First-principles data

SrPb(TeO3)2 (space group #1) by r²SCAN -> volume of the unit cell (10 atoms) 182.5 Å³, volume per atom 18.25 Å³
BeCN2 (space group #8) by HSE -> unit cell volume (Z = 2) 86.96 Å³
Ag3AsO4 (space group #161) by LDA -> cell volume V (hexagonal axes) 653.5 Å³, number of formula units Z 6
MgCdSeS (space group P1) by r²SCAN -> unit cell volume (8 atoms) 199.7 Å³
Li2SnSSe2 (space group #44) by GGA-PBEsol -> cell volume V (Z = 2) 285.5 Å³
AlTi7N8 (space group Fm-3m) by r²SCAN -> volume of the unit cell (64 atoms) 598.4 Å³, volume per atom 9.350 Å³
Hf4Ti2C3P3 (space group #15) by r²SCAN -> unit cell volume (Z = 4) 688.8 Å³
kesterite Ag2ZnSiS4 by GGA-PBEsol -> unit cell volume (Z = 2) 322.5 Å³